Simulation summary

formula & space group & functional & result \\
\hline
hexagonal Ni$_5$Sc & P6/mmm & r2SCAN & unit-cell volume 74.94 Å³; number of formula units Z 1; volume per atom 12.49 Å³ \\
monoclinic Ca4PBiBr2 & P2/m & PBEsol & unit cell volume 231.7 Å³; number of formula units Z 1; volume per atom 28.96 Å³ \\
Li3Ge & P63/mcm & r2SCAN & unit cell volume (16 atoms) 268.5 Å³; volume per atom 16.78 Å³ \\
C15 Pd$_2$Ca & Fd$\bar{3}$m & vdW-DF-cx & unit cell volume 440.6 Å³; number of formula units Z 8 \\